According to r2SCAN, ordered LiIn0.5Al0.5F3 (space group Imm2) has an absolute value of eQV_zz/h at the indium nucleus of 78.2 MHz, a highest nuclear quadrupole resonance frequency of indium of 12.0 MHz, an electric field gradient V_zz at Al of 0.29 ×10²¹ V/m², an EFG asymmetry (Al) of 0.25, an absolute value of eQV_zz/h at the aluminum nucleus of 1.04 MHz and a highest nuclear quadrupole resonance frequency of aluminum of 0.310 MHz. At the r²SCAN+rVV10 level, C14H18Cl2N2O2 (space group P-1) shows an absolute value of eQV_zz/h at the nitrogen nucleus of 3.46 MHz, a highest nuclear quadrupole resonance frequency of nitrogen of 2.91 MHz, an electric field gradient V_zz at Cl of 33.5 ×10²¹ V/m², an EFG asymmetry (Cl) of 0.03, an absolute value of eQV_zz/h at the chlorine nucleus of 66.1 MHz and a highest nuclear quadrupole resonance frequency of chlorine of 33.0 MHz.